First-principles data

Formula; Space group; Case; Theory; Result
Hf6PdCu; I4/mmm; -; r2SCAN; "energy above the convex hull 42 meV per atom; atomization energy per atom 5.98 eV atom⁻¹; total density of states (TDOS) at EF 0.75 per eV per atom; unrenormalised electronic heat capacity coefficient 14.16 mJ/(mol K²); ρ_calc 13.05 g/cm3; E_form (SOC) -0.210 eV atom⁻¹"
Na3CeF8; Pm-3m; -; r2SCAN; "energy above the convex hull 50 meV per atom; atomization energy per atom 4.33 eV atom⁻¹; total density of states (TDOS) at EF 0.63 per eV per atom; unrenormalised electronic heat capacity coefficient 17.8 mJ/(mol K²); ρ_calc 3.73 g/cm3"
Mn4ZnAlC2; P-6m2; -; r2SCAN; "energy above the convex hull 11 meV per atom; atomization energy per atom 4.29 eV atom⁻¹; total density of states (TDOS) at EF 0.37 per eV per atom; unrenormalised electronic heat capacity coefficient 6.96 mJ/(mol K²); ρ_calc 6.12 g/cm3"
Sc2GeN; P63/mmc; -; r2SCAN; "energy above the convex hull 100 meV per atom; atomization energy per atom 5.62 eV atom⁻¹; total density of states (TDOS) at EF 0.27 per eV per atom; unrenormalised electronic heat capacity coefficient 2.52 mJ/(mol K²); ρ_calc 4.78 g/cm3"
Zr2NiP2; P6_3/mmc; (11-20) facet, film 3.7 angstroms in thickness; PBEsol+DMFT; Sommerfeld coefficient γ 8.750 mJ/(mol K²)
Rb4Ca3H10; I4/mmm; -; r2SCAN; "isochoric heat capacity CV at T = 50 K 95 J/(mol K); isochoric heat capacity CV at T = 100 K 155 J/(mol K); isochoric heat capacity CV at T = 200 K 235 J/(mol K); isochoric heat capacity CV at T = 298 K 287 J/(mol K); isochoric heat capacity CV at T = 600 K 367 J/(mol K); isochoric heat capacity CV at T = 1000 K 400 J/(mol K)"
Pd2In; Pnma; (001) facet, film 4.1 angstroms in thickness; PBEsol+DMFT; Sommerfeld coefficient γ 2.784 mJ/(mol K²)
ZnInGaO4; Cmcm; -; r2SCAN; "isochoric heat capacity CV at T = 50 K 23.1 J/(mol K); isochoric heat capacity CV at T = 100 K 58.8 J/(mol K); isochoric heat capacity CV at T = 200 K 108.5 J/(mol K); isochoric heat capacity CV at T = 298 K 135.1 J/(mol K); isochoric heat capacity CV at T = 600 K 162.4 J/(mol K); isochoric heat capacity CV at T = 1000 K 170.1 J/(mol K)"
YAu4Zn; C2/m; -; r2SCAN; "energy above the convex hull 68 meV per atom; atomization energy per atom 3.73 eV atom⁻¹; total density of states (TDOS) at EF 0.35 per eV per atom; unrenormalised electronic heat capacity coefficient 4.98 mJ/(mol K²); ρ_calc 13.33 g/cm3; E_form (SOC) -0.524 eV atom⁻¹"
SrPtZnAl; R3m; -; r2SCAN; "energy above the convex hull 7 meV per atom; atomization energy per atom 3.90 eV atom⁻¹; total density of states (TDOS) at EF 0.36 per eV per atom; unrenormalised electronic heat capacity coefficient 3.40 mJ/(mol K²); ρ_calc 6.83 g/cm3; E_form (SOC) -0.755 eV atom⁻¹"
Na3LiWO5; P-1; -; r2SCAN; "isochoric heat capacity CV at T = 50 K 24 J/(mol K); isochoric heat capacity CV at T = 100 K 78 J/(mol K); isochoric heat capacity CV at T = 200 K 157 J/(mol K); isochoric heat capacity CV at T = 298 K 195 J/(mol K); isochoric heat capacity CV at T = 600 K 233 J/(mol K); isochoric heat capacity CV at T = 1000 K 243 J/(mol K)"
Mn6CoIr; Amm2; -; r2SCAN; "energy above the convex hull 46 meV per atom; atomization energy per atom 4.12 eV atom⁻¹; total density of states (TDOS) at EF 0.45 per eV per atom; unrenormalised electronic heat capacity coefficient 8.48 mJ/(mol K²); ρ_calc 8.87 g/cm3; E_form (SOC) -0.219 eV atom⁻¹"